Q: What does DFT (PBEsol) give for U3RuRh2Sn3 (P-6) (remark: another spin order may be lower)?
A: The magnetic moment is 5.57 μB per formula unit.

Q: What does DFT (PBE) give for Ta4WOsB4 (P4/mnc)?
A: The magnetic moment is 0.00 μB per formula unit.

Q: What does r2SCAN meta-GGA give for Be35MnSe36 (Cm)?
A: The magnetic moment is 0.00 μB per formula unit.

Q: What does SCAN give for B2 HfCo (Pm-3m) (remark: not the ground state; doubtful)?
A: The magnetic moment is 0.97 μB per formula unit.

Task: estimate the r2SCAN meta-GGA result for MnVN2 (C2/m).
Answer: magnetic moment 0.00 μB per formula unit

Task: estimate the HSE06 hybrid DFT result for KGdSSe (R3m) (remark: other calculations of this phase find no net moment).
Answer: magnetic moment 7.0 μB per formula unit

Task: estimate the r2SCAN meta-GGA result for V5Ru2Pt3 (P2_1/m).
Answer: magnetic moment 0.00 μB per formula unit

Task: estimate the r2SCAN meta-GGA result for Ta2FeNi4 (C2/m).
Answer: magnetic moment 1.69 μB per formula unit